DFT results

| compound | space group | method | Fermi-level density of states g(E$_F$) in the presence of SOC [per eV per atom] | cohesive energy with SOC [eV atom⁻¹] |
|---|---|---|---|---|
| TaNi$_2$Ru | I4/mmm | r²SCAN | 0.43 | 5.96 |